First-principles data

We ran r²SCAN+U on Ac5 O12 W2 [P1] and found that its per-atom electron population of the occupied Ac(6d) states is 1.0, its occupied Ac 6d band center relative to the valence band maximum is -3.83 eV, its per-atom electron population of the occupied Ac(5f) states is 0.4, its occupied Ac 5f band center relative to the valence band maximum is -3.25 eV, its per-atom electron population of the occupied W(5d) states is 3.4 and its occupied W 5d band center relative to the valence band maximum is -4.54 eV.
We ran r2SCAN on Ca3PtIn3Si2 [P-62m] and found that its per-atom electron population of the occupied Si(3p) states is 3.6 and its mean energy of the filled silicon 3p states measured from the Fermi level is -2.01 eV.
When P1 Sc6 Se3 Si2 [C2/m] is calculated with r2SCAN, the per-atom electron population of the occupied Sc(3d) states is 1.8, the mean energy of the filled scandium 3d states measured from the Fermi level is -2.80 eV, the per-atom electron population of the occupied Si(3p) states is 3.4, the mean energy of the filled silicon 3p states measured from the Fermi level is -1.94 eV, the per-atom electron population of the occupied P(3p) states is 4.1 and the mean energy of the filled phosphorus 3p states measured from the Fermi level is -3.31 eV.
We ran r2SCAN on La2RuCu3Ge4 [P-4m2] and found that its per-atom electron population of the occupied La(5d) states is 2.2, its mean energy of the filled lanthanum 5d states measured from the Fermi level is -2.73 eV, its per-atom electron population of the occupied La(4f) states is 0.2, its mean energy of the filled lanthanum 4f states measured from the Fermi level is -1.94 eV, its per-atom electron population of the occupied Ru(4d) states is 7.4 and its mean energy of the filled ruthenium 4d states measured from the Fermi level is -2.26 eV.
When Ge1 O5 Y2 [P21/c] is calculated with r2SCAN, the per-atom electron population of the occupied O(2p) states is 5.0 and the occupied O 2p band center relative to the valence band maximum is -1.83 eV.
When MgPt2Zn3Si2 [P3m1] is calculated with r2SCAN, the per-atom electron population of the occupied Pt(5d) states is 9.1, the mean energy of the filled platinum 5d states measured from the Fermi level is -5.27 eV, the per-atom electron population of the occupied Zn(3d) states is 10, the mean energy of the filled zinc 3d states measured from the Fermi level is -8.41 eV, the per-atom electron population of the occupied Si(3p) states is 3.5 and the mean energy of the filled silicon 3p states measured from the Fermi level is -4.71 eV.
When Ba1 Mg13 [Fm-3c] is calculated with r2SCAN, the per-atom electron population of the occupied Ba(5p) states is 6.0 and the mean energy of the filled barium 5p states measured from the Fermi level is -14.26 eV.
We ran r²SCAN+U on Cr1 O4 Sb1 [Cmmm] and found that its per-atom electron population of the occupied O(2p) states is 5.0 and its occupied O 2p band center relative to the valence band maximum is -3.87 eV.
We ran r²SCAN+rVV10 on As1 Cl6 Mg1 Rb1 [P312] and found that its per-atom electron population of the occupied Rb(4p) states is 6.0, its occupied Rb 4p band center relative to the valence band maximum is -9.00 eV, its per-atom electron population of the occupied As(4s) states is 2.0, its occupied As 4s band center relative to the valence band maximum is -8.83 eV, its per-atom electron population of the occupied As(4p) states is 2.2 and its per-atom electron population of the occupied Cl(3p) states is 5.5.
When Hf1 Ir3 Sc2 [P4/mmm] is calculated with r2SCAN, the per-atom electron population of the occupied Sc(3d) states is 1.8, the mean energy of the filled scandium 3d states measured from the Fermi level is -3.09 eV, the per-atom electron population of the occupied Hf(5d) states is 3.0, the mean energy of the filled hafnium 5d states measured from the Fermi level is -3.91 eV, the per-atom electron population of the occupied Ir(5d) states is 8.0 and the mean energy of the filled iridium 5d states measured from the Fermi level is -3.36 eV.
We ran r²SCAN+rVV10 on As1 Se4 Tl3 [Pnma] and found that its per-atom electron population of the occupied Se(4p) states is 4.4 and its occupied Se 4p band center relative to the valence band maximum is -2.24 eV.
When Ga1 Pt9 Zr2 [P4/mmm] is calculated with r2SCAN, the per-atom electron population of the occupied Ga(4p) states is 2.1 and the mean energy of the filled gallium 4p states measured from the Fermi level is -4.99 eV.
When Ag1 Al3 [Pmmn] is calculated with r2SCAN, the per-atom electron population of the occupied Ag(4d) states is 9.7, the mean energy of the filled silver 4d states measured from the Fermi level is -5.81 eV, the per-atom electron population of the occupied Al(3p) states is 2.2 and the mean energy of the filled aluminum 3p states measured from the Fermi level is -4.42 eV.
We ran r²SCAN+rVV10 on C7H14ClN10O6Pr [P-1] and found that its per-atom electron population of the occupied N(2p) states is 3.4, its occupied N 2p band center relative to the valence band maximum is -4.76 eV, its per-atom electron population of the occupied H(1s) states is 0.5, its occupied H 1s band center relative to the valence band maximum is -6.18 eV, its per-atom electron population of the occupied Cl(3p) states is 5.6 and its occupied Cl 3p band center relative to the valence band maximum is -1.49 eV.
We ran r2SCAN on Ca1 Ge1 Ir2 Ti1 [I-4m2] and found that its per-atom electron population of the occupied Ge(4p) states is 3.0 and its mean energy of the filled germanium 4p states measured from the Fermi level is -4.21 eV.
We ran r2SCAN on Mg2 Mo1 Rh3 [P4/mmm] and found that its per-atom electron population of the occupied Mo(4d) states is 5.1, its mean energy of the filled molybdenum 4d states measured from the Fermi level is -2.82 eV, its per-atom electron population of the occupied Rh(4d) states is 8.6 and its mean energy of the filled rhodium 4d states measured from the Fermi level is -2.49 eV.